Computed values

crystal; symmetry; method; result
CdHg2STe2; P3m1; PET-OMat-S (machine-learned potential); "unit cell volume 199.1 Å³; number of atoms in the cell 6"
Lu-Zr-Ni-Sn compound LuZrNi2Sn2; R3m; DFT (r2SCAN); cell volume V (hexagonal axes, Z = 3) 357.8 Å³